Compound, Space group, Method, Result
AgAl8Ca3, R3m, r2SCAN, average QTAIM charge of Ca 1.28 e; average QTAIM charge of Ag -0.54 e; average QTAIM charge of Al -0.41 e
FeO6SbSn, P-31c, r2SCAN+U, average QTAIM charge of Fe 2.02 e; average QTAIM charge of Sn 2.56 e; average QTAIM charge of Sb 3.04 e; average QTAIM charge of O -1.27 e
Sc4NiPd2Ag, R-3m, r2SCAN, average QTAIM charge of Sc 1.56 e; average QTAIM charge of Ni -1.48 e; average QTAIM charge of Pd -1.76 e; average QTAIM charge of Ag -1.23 e
AgCo2Sc2Zn5, P4/mbm, r2SCAN, average QTAIM charge of Sc 1.50 e; average QTAIM charge of Co -0.73 e; average QTAIM charge of Ag -0.41 e; average QTAIM charge of Zn -0.23 e
AcCdOSb, P4/nmm, r2SCAN, average QTAIM charge of Ac 2.14 e; average QTAIM charge of Cd 0.31 e; average QTAIM charge of Sb -0.99 e; average QTAIM charge of O -1.46 e
Ga13Rh2, P-1, r2SCAN, average QTAIM charge of Rh -0.91 e; average QTAIM charge of Ga 0.14 e
Cl6Cs2LiNi, P-3m1, r2SCAN+U+rVV10, average QTAIM charge of Cs 0.87 e; average QTAIM charge of Li 0.90 e; average QTAIM charge of Ni 1.16 e; average QTAIM charge of Cl -0.64 e
Se2SnSr, Cm, r2SCAN+rVV10, average QTAIM charge of Sr 1.51 e; average QTAIM charge of Sn 0.86 e; average QTAIM charge of Se -1.19 e
S28Si5Y12, P1, r2SCAN, average QTAIM charge of Y 2.05 e; average QTAIM charge of Si 2.64 e; average QTAIM charge of S -1.35 e
C4H6MnO5, Pna2_1, r2SCAN+U+rVV10, average QTAIM charge of Mn 1.60 e; average QTAIM charge of H 0.25 e; average QTAIM charge of C 0.84 e; average QTAIM charge of O -1.30 e
Ba3NaNd3O20Si6, Ama2, r2SCAN, average QTAIM charge of Na 0.90 e; average QTAIM charge of Ba 1.66 e; average QTAIM charge of Nd 2.28 e; average QTAIM charge of Si 3.31 e; average QTAIM charge of O -1.63 e
MoNb3O12Sr4, Im-3m, r2SCAN+U, average QTAIM charge of Sr 1.64 e; average QTAIM charge of Nb 2.60 e; average QTAIM charge of Mo 2.00 e; average QTAIM charge of O -1.36 e
C3F4, Pbcn, r2SCAN+rVV10, average QTAIM charge of C 0.89 e; average QTAIM charge of F -0.67 e
Ag3In5, P6_3/mcm, r2SCAN, average QTAIM charge of Ag -0.36 e; average QTAIM charge of In 0.21 e
CHf2Sb, R-3m, r2SCAN, average QTAIM charge of Hf 1.69 e; average QTAIM charge of C -2.30 e; average QTAIM charge of Sb -1.09 e
CaAuIn3, I4mm, r2SCAN, average QTAIM charge of Ca 1.45 e; average QTAIM charge of Au -1.31 e; average QTAIM charge of In -0.05 e